{"formula": "tetragonal ordered Cs0.5Rb0.5K2TeH", "sg": "I4/mmm", "case": "ε_[110] = -3%, uniaxial", "xc": "r2SCAN", "mean electronic dielectric constant ε_∞": 3.645, "zero-frequency electronic refractive index (directional average)": 1.909}
{"formula": "monoclinic BiInS3", "sg": "P21/m", "xc": "PBEsol", "mean electronic dielectric constant ε_∞": 10.17, "zero-frequency electronic refractive index (directional average)": 3.189}
{"formula": "trigonal Ac2AsH2Br", "sg": "P-3m1", "xc": "r2SCAN", "mean electronic dielectric constant ε_∞": 6.763, "zero-frequency electronic refractive index (directional average)": 2.601}
{"formula": "monoclinic BeCd5S4Se2", "sg": "Cm", "xc": "PBEsol", "remark": "doubtful", "mean electronic dielectric constant ε_∞": 6.514, "zero-frequency electronic refractive index (directional average)": 2.552}
{"formula": "monoclinic Cs2OsO2F4", "sg": "C2/m", "case": "ε_[001] = +2.4%, uniaxial", "xc": "PBEsol", "remark": "doubtful", "mean electronic dielectric constant ε_∞": 2.736, "zero-frequency electronic refractive index (directional average)": 1.654}
{"formula": "orthorhombic InAl4NAs4", "sg": "Imm2", "xc": "PBEsol", "remark": "doubtful", "mean electronic dielectric constant ε_∞": 11.34, "zero-frequency electronic refractive index (directional average)": 3.367}
{"formula": "trigonal SrAg2S2", "sg": "P-3m1", "xc": "LDA", "remark": "doubtful", "mean electronic dielectric constant ε_∞": 8.058, "zero-frequency electronic refractive index (directional average)": 2.839}
{"formula": "rhombohedral LiK2BiCl6", "sg": "R3", "case": "cell parameters taken from LiAg2BiCl6", "xc": "r2SCAN", "mean electronic dielectric constant ε_∞": 3.245, "zero-frequency electronic refractive index (directional average)": 1.801, "birefringence (n_e − n_o)": 0.015}
{"formula": "monoclinic CaCdBi2S4Br2", "sg": "C2/m", "xc": "PBEsol", "mean electronic dielectric constant ε_∞": 7.709, "zero-frequency electronic refractive index (directional average)": 2.777}
{"formula": "tetragonal AuBS2", "sg": "I-42d", "xc": "r²SCAN+D3(BJ)", "mean electronic dielectric constant ε_∞": 9.296, "zero-frequency electronic refractive index (directional average)": 3.049}
{"formula": "orthorhombic ordered KNa0.5Li0.5ZnTe2", "sg": "C222", "xc": "r²SCAN+D3(BJ)-ATM", "mean electronic dielectric constant ε_∞": 5.598, "zero-frequency electronic refractive index (directional average)": 2.366}
{"formula": "monoclinic Ba2La2O2Se3", "sg": "C2/m", "xc": "PBEsol", "mean electronic dielectric constant ε_∞": 5.702, "zero-frequency electronic refractive index (directional average)": 2.388}